DFT results

At the BLYP+SOC level, ScHfIrAg [F-43m] shows a density of states N(E) averaged over approximately E<sub>F</sub> ± 0.2 eV of 0.810 states/eV per atom and an average Fermi velocity of 3.314 10⁵ m/s.